First-principles data

Sr2VO9P2 (Cc); r2SCAN+U; spontaneous polarisation: 17.0 μC/cm²; switching barrier upper bound: 5.8 meV/atom